Within PET-OMat-S (machine-learned potential), Ga₂MoSc in #25 is found to have a cell volume V (Z = 1) of 69.62 Å³ and a volume per atom of 17.41 Å³.
cuprite (Cu₂O) was studied in r2SCAN+D4, where its cell volume V (6 atoms) equals 76.43 Å³ and its volume per atom equals 12.74 Å³.
PtCoFe₉Mn in #99 was studied in r2SCAN, where its cell volume V (Z = 1) equals 146.7 Å³.
Within r2SCAN, AlTi₂O in #194 is found to have a cell volume V (8 atoms) of 102.4 Å³.